formula & space group & system & functional & calculated band gap [eV] \\
\hline
phenacite-type Ge3N4 & - & -3% (10-10) biaxial strain, out-of-plane dimension fixed & GW (G0W0 from r2SCAN) & 4.7 \\
CsRb2Ca2Br7 & I4/mmm & - & HSE06 hybrid DFT & 5.5 \\
Au2GeSSe2 & Imm2 & - & HSE06 hybrid DFT & 0.0 \\
Cu2ZrTe2Se & C2/m & - & r2SCAN meta-GGA & 0.3 \\
Ge2C & Cmmm & spin-restricted & r2SCAN meta-GGA & 0.1 \\
RaPb2O2Te & P21/m & - & HSE06 hybrid DFT & 2.2 \\
InGa4P5 & R3m & +1% uniaxial strain along [0001] & HISS & 2.2 \\
Ag2MgSnTe4 & I-4 & - & GW (G0W0 from r2SCAN) & 1.2 \\
SrIr2GeSi & I4mm & - & HSE06 hybrid DFT & 0.0 \\
C2H6Hg2O6S2 & C2/c & 6 GPa & r2SCAN+D3(BJ) & 3.3 \\
CsCo(SO4)2 & P-1 & - & HSE06 hybrid DFT & 2.7 \\
ordered Rb0.5K0.5Te & Pmc21 & - & HSEsol & 1.5 \\
MoSi2 & P6222 & on the lattice of CrSi2 & PBEsol+DMFT & 0.0 \\
MoWIr4In2 & P4/mmm & - & LAK & 0.0 \\
SrZnCdGeSi & C2 & - & r2SCAN+SOC & 0.0 \\
Sc2O & Fd-3m & - & r2SCAN meta-GGA & 0.0 \\